Calculated properties

CrMnNbTa (P4mm) by r2SCAN -> TC 356 K, T_ord (mean field) 466 K, paramagnetic Curie temperature θp 446 K
BiHKTl (P3m1), at the lattice parameters of KInBiH by PBEsol -> GH 10.43 GPa, Young's modulus (Voigt–Reuss–Hill average) 26.69 GPa, C11 54.55 GPa, C12 24.69 GPa, C13 11.48 GPa, C33 16.71 GPa
Br₂CuSe₆ (P1̄) by r²SCAN+rVV10 -> hull distance 9 meV/atom, E_coh 2.72 eV per atom, density 4.98 g/cm^3
As₃Ga₂In₃P₂ (R3m) by r2SCAN (remark: doubtful: the gap is so narrow that the bands may be inverted) -> CBM effective mass 0.04 m₀
BaN₄Sn₂Sr (I4̄) by rSCAN -> CBM effective mass 0.27 m₀
Im-3m Nb(110) on Pm-3n W(110) by r²SCAN+rVV10 -> ideal work of separation (W_sep) 5.41 J/m², minimum distance across the interface d_min 2.59 Å, contact potential across the interface 0.49 eV
Cl₆Cs₄Sn (R3̄c) by r²SCAN+rVV10 -> Vzz at the Sn nucleus -0.44 ×10²¹ V/m², electric field gradient asymmetry η at the tin nucleus 0.00, Vzz at the Cl nucleus 5.11 ×10²¹ V/m², electric field gradient asymmetry η at the chlorine nucleus 0.19, abs(CQ) for Cl 10.1 MHz, highest NQR transition frequency for Cl 5.08 MHz
Fe₄IrMo (F4̄3m) by r2SCAN -> density of states at the Fermi level with spin-orbit coupling 0.76 per eV per atom
B₃Ba₃BiO₉ (R3̄) by r2SCAN -> abs(CQ) for B 2.99 MHz, highest NQR transition frequency for B 1.50 MHz
MgFeC2 (Amm2) by r2SCAN -> density 4.09 g/cm^3, energy above the convex hull of competing phases 250 meV/atom, E_coh 5.15 eV per atom
PdSc₄Te (Pnma) by r2SCAN -> Sc 3d partial density of states at the Fermi level per eV per Sc atom 0.94, Pd 4d partial density of states at the Fermi level per eV per Pd atom 0.14, Te 5s partial density of states at the Fermi level per eV per Te atom 0.007, Te 5p partial density of states at the Fermi level per eV per Te atom 0.039
AlMg₃Rh₄ (P4/mmm) by r2SCAN -> density of states at the Fermi level 0.39 per eV per atom